Calculated properties

Within HSE06, ScCuSi in P6₃/mmc is found to have a calculated E_gap of 0.00 eV. TiPdSi in Pnma was studied in r2SCAN + spin-orbit coupling (remark: The undoped crystal's own electrons and holes change the coefficient by 10 μV/K or more up to 10²¹ per cm³ at 300 K, up to 10²¹ at 600 K and up to 10²¹ at 900 K, and the second set's often at heavier doping and lower temperature too. Those values hang on the overlap, and on giving electrons and holes the same relaxation time. HSE06 gives these bands no gap), where its undoped Seebeck coefficient at 300 K in the density-of-states scattering model equals -32 uV/K, its undoped Seebeck coefficient at 600 K in the density-of-states scattering model equals -26 uV/K and its undoped Seebeck coefficient at 900 K in the density-of-states scattering model equals -15 uV/K. HfTiZn₁₇ in R3m was studied in r2SCAN, where its Ti spin moment magnitude (with SOC) equals 1.04 Bohr magnetons. A randomly mixed alloy of V₀.₂₅Mo₀.₇₅P₄ in C2/c was studied in r2SCAN, where its mixing energy equals 1.0 meV atom⁻¹, its interaction parameter Ω equals 0.027 eV per shared site, its ρ equals 4.26 g/cc and its unit-cell volume increase over the Vegard value equals -0.5 %. Within r2SCAN + spin-orbit coupling, Fr₂FeF₆ in I4/mmm is found to have a spin magnetisation of 0.24 T. Ca₂GdSbO₆ in Pc was studied in r2SCAN, where its Gd spin moment magnitude (with SOC) equals 6.83 Bohr magnetons and its total spin moment M_spin with spin–orbit coupling (SOC) equals 6.97 μB per formula unit. C₁₉H₁₃N₅O₂ in Cc was studied in r2SCAN+rVV10, where its DOS effective mass m_d* of the conduction band equals 13 m_e, its conduction band effective density of states N_c at 300 K equals 1.2e+21 per cm³, its energy separation to the next conduction band equals 0.00 eV, its hole eff. mass equals 11 m_e, its hole DOS mass m_dh equals 8.9 m_e and its effective density of states in the valence band at 300 K equals 6.6e+20 per cm³. Within PBEsol + spin-orbit coupling, BaPt2Ga4 in Immm is found to have a resistivity at 300 K with current parallel to a of 12 μΩ cm, a 300 K resistivity in the b direction of 24 μΩ cm and a c-axis resistivity at 300 K of 28 μΩ cm. Within r2SCAN, TlCmW₂O₈ in C2/c is found to have a calculated E_gap of 3.35 eV. Within HSE06 + spin-orbit coupling, electron transport in SnGeSi₂ in I-42d is found to have a maximum PF/τ at 300 K of 20 ×10¹⁰ W/(m K² s), a maximum PF/τ at 600 K of 73 ×10¹⁰ W/(m K² s) and a maximum PF/τ at 900 K of 140 ×10¹⁰ W/(m K² s). Within r2SCAN+rVV10, a-In-Si-Ge-O (cation ratio In:Si:Ge = 66:22:12) (remark: a learned potential made the glass; this method failed its lab check; its conductivities tend to be low) is found to have a harmonic Allen-Feldman heat conductivity at 300 K of 0.641 W/m-K and a 300 K thermal diffusivity of 0.278 mm²/s. the interface of AlAs with Al₀.₃₇₅Ga₀.₆₂₅As₀.₆₈₇₅Sb₀.₃₁₂₅, strained to In₀.₅₆₂₅Al₀.₄₃₇₅P (001) was studied in HSE06 + spin-orbit coupling, where its CBO (Al₀.₃₇₅Ga₀.₆₂₅As₀.₆₈₇₅Sb₀.₃₁₂₅ − AlAs) equals 0.251 eV, its VBO (AlAs − Al₀.₃₇₅Ga₀.₆₂₅As₀.₆₈₇₅Sb₀.₃₁₂₅) equals -0.822 eV, its calculated band gap of AlAs equals 1.939 eV and its calculated band gap of Al₀.₃₇₅Ga₀.₆₂₅As₀.₆₈₇₅Sb₀.₃₁₂₅ equals 1.367 eV. La3IrSe2 in Fddd was studied in r2SCAN+rVV10, where its electronic density of states at the Fermi level N(E_F) equals 0.58 per eV per atom. Within r2SCAN, Sc₂HfRh₃ in Cmmm is found to have a DOS at E_F with SOC of 0.70 per eV per atom and an E_coh with spin-orbit coupling of 5.99 eV atom⁻¹. Pt-site In in orthorhombic platinum silicide in Pnma (1 in every 16 substituted) was studied in rVV10, where its DOS within ~0.4 eV of E_F equals 0.289 states/eV per atom. Te-site As neighboring a vacancy on the Te sublattice in zinc-blende cadmium telluride was studied in HSE06 (remark: the host may rearrange around As_Te–v_Te(-1); shallow levels aren't counted), where its lowest stable charge state equals -1 e. Within PBEsol+U, GaV₃O₈ in Cm (remark: has imaginary modes; without LO-TO splitting) is found to have a highest phonon wavenumber at q = 0 (without LO–TO splitting) of 932 cm^-1. La2CuAg3 in Fmmm was studied in r2SCAN, where its E_f equals -0.25 eV atom⁻¹. BaSrMgTaO6 in F-43m was studied in r2SCAN, where its slope of ln(magnetic moment) vs. ln(volume) equals 0.28 and its inverse volume compressibility equals 131 GPa. Within r2SCAN + spin-orbit coupling, electron transport in Ba₂LaAuO₆ in Fm-3m is found to have a S at carrier concentration 1e+18 cm⁻³ and T = 600 K of -687 uV/K, a S at carrier concentration 1e+19 cm⁻³ and T = 600 K of -488 uV/K, a S at carrier concentration 1e+20 cm⁻³ and T = 600 K of -290 uV/K and a S at carrier concentration 1e+21 cm⁻³ and T = 600 K of -98 uV/K. When YAgTe2 (P-421m) is measured, the density is 6.45 g/cm³ (tetragonal, AgGdTe2 type, X-ray). Within r2SCAN, YAgTe₂ in P-42₁m is found to have a ρ of 6.27 g/cc, a decomposition energy ΔE_d (compound minus competing phases) of 4 meV atom⁻¹ and a cohesive energy per atom of 3.98 eV atom⁻¹. CrMnCoGe in F-43m was studied in r2SCAN, where its CIE L* equals 80, its a* equals -5, its CIE 1976 b* coordinate equals 6 and its CIE 1976 a,b chroma equals 7. Within r2SCAN+rVV10, KPu₂Br₈ in P-1 is found to have a calculated E_gap of 0.00 eV. Within r2SCAN, ZrTa6C3S6 in C2/m is found to have an ε″ (interband, 3 eV) of 9.3 and an ε″ (interband, 5 eV) of 8.6.